First-principles data

Compound & Symmetry & Theory & Result \\
\hline
GdPdHg & P$\bar{6}$2m & r2SCAN meta-GGA & Gd 5d electron count per atom (filled states) 2.2; centroid of the occupied Gd 5d PDOS (E$_F$ = 0) -2.43 eV; Gd 4f electron count per atom (filled states) 7.1; centroid of the occupied Gd 4f PDOS (E$_F$ = 0) -5.73 eV; Pd 4d electron count per atom (filled states) 9.4; centroid of the occupied Pd 4d PDOS (E$_F$ = 0) -3.15 eV \\
FrSb$_2$S$_4$ & P$\bar{1}$ & r2SCAN+rVV10 shifted to the HSE06 gap & refractive index for 589 nm light polarised at an angle of 20° to the a-axis 2.65; refractive index n at 17° from [010] (λ = 589 nm) 3.10; n(589 nm) at 28° from c 3.24 \\